## CuHf2As3 (P-4m2)
r2SCAN+SOC results
unit cell volume (6 atoms): 107.9 Å³

## Nb4Mo3Pd (Im-3m)
r2SCAN+rVV10 results
cell volume (16 atoms): 263.5 Å³
volume per atom: 16.47 Å³

## SrP (Immm)
PET-OMat-S (machine-learned potential) results
unit cell volume (8 atoms): 242.3 Å³

## TlInCl6 (C2)
r2SCAN+D3(BJ) results
unit cell volume (Z = 2): 434.6 Å³
volume per atom: 27.16 Å³

## Ga6PAs5 (P3m1)
PBEsol results
unit-cell volume: 266.3 Å³
number of formula units Z: 1
volume per atom: 22.20 Å³

## BaRuN3 (Cmcm)
vdW-DF-cx results
unit cell volume (20 atoms): 317.7 Å³

## Ni2InAuSn2 (P-4m2)
HSE06 results
volume of the unit cell: 112.6 Å³
number of formula units Z: 1

## In5AlP6 (R3)
PBE0 results
volume of the unit cell (hexagonal axes, Z = 3): 887.4 Å³

## PbCdI4 (P3m1)
PBEsol+D3 results
volume of the unit cell (Z = 1): 220.0 Å³

## MnCoAl2 (P4/mmm)
PBEsol results
cell volume (Z = 1): 47.07 Å³
volume per atom: 11.77 Å³

## MgMn4Se5 (P6_3/mmc)
r2SCAN+rVV10 results
unit cell volume: 394.2 Å³
number of atoms in the cell: 20

## LaGe (Pnma)
r²SCAN results
cell volume (Z = 4): 215.6 Å³